Simulation summary

Calculations on CrGa4 in C2/m with PBE yield a magnetic moment per atom of 0.00 μB/atom.
Calculations on 3R-WSe2 with r2SCAN+D4 yield a magnetic moment per atom of 0.00 μB/atom.
With r2SCAN+rVV10, we obtain for NbO2(ClO2) in Pc, no. 7 a magnetic moment per atom of 0.00 μB/atom.
Calculations on Pt2BeZn in P4/mmm, no. 123 with r2SCAN yield a magnetic moment per atom of 0.00 μB/atom.
Calculations on KPtScTe4 in P3m1, no. 156 with rev-vdW-DF2 yield a magnetic moment per atom of 0.00 μB/atom.
Calculations on LiFeMoO4 in Imma with r2SCAN+U yield a magnetic moment per atom of 0.43 μB/atom.
Calculations on K2ThCl6 in P2_1/c, no. 14 with r2SCAN+rVV10 yield a magnetic moment per atom of 0.00 μB/atom.
With r2SCAN, we obtain for BaCu8As4 in I4/m, no. 87 a magnetic moment per atom of 0.00 μB/atom.
Calculations on ZnMnS2 in I-42d, no. 122 with r2SCAN yield a magnetic moment per atom of 0.00 μB/atom.
With r2SCAN, we obtain for Mn5FeO8 in I-4m2, no. 119 a magnetic moment per atom of 0.50 μB/atom.
With HSE06, we obtain for neodymium orthoferrite (NdFeO3) (remark: 4f moments left out) a magnetic moment per atom of 0.00 μB/atom.
Calculations on Rb4CuO2I2 in Ibam with r2SCAN+rVV10 yield a magnetic moment per atom of 0.00 μB/atom.